ScAl5N5 in P3m1; r²SCAN, for the best-conducting or the mean polarisation (remark: above a zero of ε1 at 1.20 eV that is too damped to count); energy of the first plasmon for the polarisation of highest conductivity or averaged over polarisations 20.87 eV
K2HI2O6Cl in Pca21; r2SCAN; electron effective mass m_n* (density of states) 0.99 mₑ; effective density of states in the conduction band at 300 K 2.5e+19 cm^-3; ΔE to next CB 0.04 eV; hole effective mass m_h* 3.5 mₑ; DOS effective mass m*_DOS (holes) 5.2 mₑ; effective DOS N_v (T = 300 K) 2.9e+20 cm^-3
CaCu8As4 in I4/m; r2SCAN; bulk resistivity times mean free path along the axis where the product is largest 36.2 ×10⁻¹⁶ Ω m²
SrMgC4 in Cmmm; HSE12; theoretical lowest direct bandgap 4.174 eV
Ba2LaSbO6 in R-3, missing O atom; r²SCAN with HSE06 band edges (remark: further charges may be stable); (0/2+) defect level above the top of the valence band 2.93 eV; (0/2+) defect level below the bottom of the conduction band 2.93 eV
Ba6RhAu in C2/m; r²SCAN+rVV10; 5p orbital population per Ba atom (occupied states) 6.0; DOS-weighted average of E − E_F over occupied Ba 5p states -14.34 eV; 4d orbital population per Rh atom (occupied states) 9.1; DOS-weighted average of E − E_F over occupied Rh 4d states -1.98 eV; 5d orbital population per Au atom (occupied states) 9.8; DOS-weighted average of E − E_F over occupied Au 5d states -4.87 eV
Sr2GaSn6 in Amm2; r2SCAN; D(E_F) with spin-orbit interaction 0.29 per eV per atom
La2Zn3Ga in Fmmm; r2SCAN; Drude plasma frequency 2.59 eV; v_F,rms 3.01 ×10⁵ m/s; ρ·λ 24.9 ×10⁻¹⁶ Ω m²; smallest intraband plasma frequency 2.32 eV; max. plasma freq. 2.73 eV; product of bulk resistivity and mean free path (ρ_0λ) along the optimal axis 23.2 ×10⁻¹⁶ Ω m²
DyScSe3 in Pnma, (100) surface; r²SCAN+rVV10; surface energy per unit area 0.92 J/m^2
CdAl2Te4 in Pmm2; r²SCAN+rVV10; calculated density 4.95 g/cm^3; energy relative to competing phases 59 meV atom⁻¹; crystal binding energy relative to isolated atoms 3.19 eV atom⁻¹ [expt.: CdAl2Te4 (defect chalcopyrite or defect stannite): density 5.1 g/cm³ (298 K)]
Li2PdSi (0001) surface in P63/mmc; r2SCAN; WF 2.80 eV
SrYIn in Pnma; r2SCAN; bulk elastic modulus 36 GPa